Calculated properties

Ru6Co8CuAg (P1) by PBEsol => enthalpy of formation 0.23 eV atom⁻¹